Calculated properties

tetragonal Hf2Ge (I4/mcm) was studied in MN15-L, where its density of states within about 0.2 eV of the Fermi energy equals 0.339 states/eV per atom.
Within DFT (PBEsol), tetragonal Zn5Pd4Rh (P4/mmm) (uniaxial strain ε = +3% along [001]) is found to have a density of states within about 0.2 eV of the Fermi energy of 0.347 states/eV per atom, an energy relative to the unstrained structure of 4.551 meV/atom and a uniaxial normal stress (compression negative) of 2.108 GPa.
A (110) thin film of AgZrHfMg (thickness ≈ 9 Å, Li substituted for the outermost Ag) was studied in r2SCAN meta-GGA, where its density of states within about 0.2 eV of the Fermi energy equals 0.973 states/eV per atom.
A sheet of FeCoPI (+1% biaxial strain in its plane) was studied in optB88-vdW, where its density of states within about 0.2 eV of the Fermi energy equals 0.788 states/eV per atom.
trigonal Sn2Ir2Zn (P-3m1) was studied in MS0, where its density of states within about 0.2 eV of the Fermi energy equals 0.372 states/eV per atom.
Within DFT (PBEsol), tetragonal PdScNS (P4/mmm) is found to have a density of states within about 0.2 eV of the Fermi energy of 0.258 states/eV per atom, an average vF of 8.477 10⁵ m/s, a Hill-averaged shear modulus GH of 60.66 GPa, a VRH Young's modulus of 161.8 GPa, an elastic constant C11 of 324.6 GPa and an elastic constant C12 of 156.7 GPa.
Within r2SCAN meta-GGA, the (100) surface of TiVAs (P4/nmm) (5.3 Å film) is found to have a density of states within about 0.2 eV of the Fermi energy of 0.807 states/eV per atom.
a hexagonal PtCaAs(11-20) slab (P-6m2) (10.5 Å slab) was studied in HSE06 hybrid DFT, where its density of states within about 0.2 eV of the Fermi energy equals 0.212 states/eV per atom.
a monoclinic Sc6SiSe3S2(010) slab (C2/m) (16.8 Å slab) was studied in HSE06 hybrid DFT, where its density of states within about 0.2 eV of the Fermi energy equals 0.408 states/eV per atom.
Within r²SCAN+SOC, VPd2Pt (P4/mmm) (-1.6% biaxial strain in the (100) plane) is found to have a density of states within about 0.2 eV of the Fermi energy of 0.872 states/eV per atom, a largest local spin magnetic moment μ_spin of 1.627 μ_B and a magnitude of the largest atomic orbital magnetic moment of 0.070 μ_B.
hexagonal Ni3PdSi2 (P-6m2) was studied in TM, where its density of states within about 0.2 eV of the Fermi energy equals 0.578 states/eV per atom.
tetragonal Ru2GeZn (P4/mmm) was studied in DFT-LDA, where its density of states within about 0.2 eV of the Fermi energy equals 0.997 states/eV per atom and its average vF equals 3.719 10⁵ m/s.
Within r²SCAN+rVV10, a tetragonal Hg5Mn2(100) slab (P4/mbm) (4.9 Å slab) is found to have a density of states within about 0.2 eV of the Fermi energy of 0.449 states/eV per atom and a largest local spin magnetic moment μ_spin of 4.358 μ_B.
monoclinic Au2BaAs2 (P2_1/m) was studied in r2SCAN meta-GGA, where its density of states within about 0.2 eV of the Fermi energy equals 0.386 states/eV per atom.
Within BEEF-vdW, monoclinic InAu5 (P2/m) is found to have a density of states within about 0.2 eV of the Fermi energy of 0.297 states/eV per atom.
Within HSE06 hybrid DFT, rhombohedral NiIr4 (R-3m) (-3% (0001) biaxial strain) is found to have a density of states within about 0.2 eV of the Fermi energy of 0.714 states/eV per atom, an energy relative to the unstrained structure of 67.39 meV/atom and an average in-plane normal stress (+ tensile, − compressive) of -29.10 GPa.
rhombohedral RuTi2Hf2 (R-3m) was studied in DFT-LDA, where its density of states within about 0.2 eV of the Fermi energy equals 0.740 states/eV per atom.
tetragonal MnNb2 (I4/mmm) was studied in HSE06 hybrid DFT, where its density of states within about 0.2 eV of the Fermi energy equals 0.376 states/eV per atom and its average vF equals 6.923 10⁵ m/s.
tetragonal Al3CoRu2 (P4/mmm) was studied in r2SCAN meta-GGA, where its density of states within about 0.2 eV of the Fermi energy equals 0.617 states/eV per atom, its Hill-averaged shear modulus GH equals 122.4 GPa, its VRH Young's modulus equals 307.7 GPa, its elastic constant C11 equals 341.0 GPa, its elastic constant C12 equals 139.0 GPa and its elastic constant C13 equals 145.7 GPa.
hexagonal SnHgCa (P6_3mc) was studied in DFT (PBEsol), where its density of states within about 0.2 eV of the Fermi energy equals 0.150 states/eV per atom.
Within r2SCAN meta-GGA, rhombohedral Au4CuY (R3m) is found to have a density of states within about 0.2 eV of the Fermi energy of 0.523 states/eV per atom, a Drude plasma energy ħω_p averaged over directions of 3.692 eV, an unscreened plasma energy in the basal plane of 3.722 eV, a Drude plasma energy ħω_p along the c axis of 3.631 eV, an orientation-averaged ρλ product of 17.54 10⁻¹⁶ Ω m² and a resistivity–mean free path product in the basal plane of 16.27 10⁻¹⁶ Ω m².
hexagonal Al3PtZr3Ge2 (P-62m) was studied in HSE12s, where its density of states within about 0.2 eV of the Fermi energy equals 0.600 states/eV per atom.
Cu2Bi (P63/mmc) (on the lattice of Cu2In) was studied in MS-PBEl, where its density of states within about 0.2 eV of the Fermi energy equals 0.331 states/eV per atom.
Within BEEF-vdW, tetragonal MoLaNAs (P4/nmm) is found to have a density of states within about 0.2 eV of the Fermi energy of 0.646 states/eV per atom.